Within r2SCAN, KBiO3 in Cmcm is found to have a magnetic moment per formula unit of 0.00 μB.
Within OFR2, monoclinic Lu₅MgHf₂N₈ in C2/m, No. 12 is found to have a magnetic moment per formula unit of 0.00 μB.
NpNi2Si2 in I4/mmm was studied in PBEsol, where its magnetic moment per formula unit equals 0.00 μB.
orthorhombic Ru₃Co₃CuNi in Pmm2, No. 25 was studied in PBEsol (remark: another spin order may be lower), where its magnetic moment per formula unit equals 4.90 μB.
orthorhombic Cs₂AgSeCl in Cmc2₁, No. 36 was studied in optB86b-vdW, where its magnetic moment per formula unit equals 0.00 μB.
Within PBEsol, tetragonal CrRh₂Ge in I4/mmm, No. 139 is found to have a magnetic moment per formula unit of 0.00 μB.
orthorhombic Ti₂N₂IBr in Cmcm, No. 63 was studied in r²SCAN+D4, where its magnetic moment per formula unit equals 0.00 μB.
C15 ZrMo₂ in Fd-3m, No. 227 was studied in PBEsol, where its magnetic moment per formula unit equals 0.00 μB.
Within LDA, orthorhombic Y₂₀MnSi₁₁ in Amm2, No. 38 is found to have a magnetic moment per formula unit of 0.00 μB.
cubic NaNpF₆ in Fm-3m, No. 225 was studied in r²SCAN+U, where its magnetic moment per formula unit equals 2.0 μB.
Within r2SCAN, SnNbF7 in P21/m is found to have a magnetic moment per formula unit of 0.00 μB.
Within r2SCAN, tetragonal Fe₃Co₂NiSi₂ in P-4m2, No. 115 is found to have a magnetic moment per formula unit of 11.38 μB.